At the AMSET without the carriers' screening of phonons (r²SCAN's bands fitted to HSE06's, with spin-orbit coupling) level, Be2MgTe3 (space group Cc, No. 9) shows a share of polar phonons in the pure crystal's scattering of holes at 900 K of 92 %, a ratio of the best axis's peak power factor with holes at 900 K by AMSET to the worst axis's at that doping of 1.1, a peak power factor with holes at 900 K by AMSET along the best axis of 16.4 μW/(cm K²), a conductivity with 10¹⁹ holes per cm³ at 900 K by AMSET of 28 S/cm and a mobility with 10¹⁹ holes per cm³ at 900 K by AMSET of 17 cm²/(V s).